Calculated properties

When Mg2ZnS3 (space group Cc) (temperature: 300) is calculated with Boltzmann equation in PET-MAD, on a structure that the potential relaxed and DFT didn't, the average κ_L at 300 K (MLIP, BTE) is 14.57 W m⁻¹ K⁻¹, the highest principal lattice thermal conductivity at 300 K from the Peierls–Boltzmann equation with a machine-learned force field is 16.05 W m⁻¹ K⁻¹, the lattice thermal conductivity along the least conductive direction at 300 K (BTE, machine-learned potential) is 12.28 W m⁻¹ K⁻¹, the anisotropy factor κ_lat(max)/κ_lat(min) at T = 300 K from the BTE with MLIP force constants is 1.31, the average isotopically pure lattice thermal conductivity at 300 K (BTE, machine-learning potential) is 15.24 W m⁻¹ K⁻¹ and the mean relative phonon linewidth at 300 K (BTE, machine-learning potential) is 0.70 %.

When Ag 3d5/2 core electrons in chalcopyrite AgGaS2 (space group I-42d) is calculated with hybrid DFT (HSE06), the VBM-referenced binding energy (BE) is 364.81 eV.